formula & space group & functional & remark & energy of the lowest-lying plasmon mode for the most conducting or the mean polarization [eV] \\
\hline
Ti3Mn2Rh & P4/mmm & r²SCAN, for the best-conducting or the mean polarisation & above a zero of ε1 at 0.94 eV that is too damped to count & 10.24 \\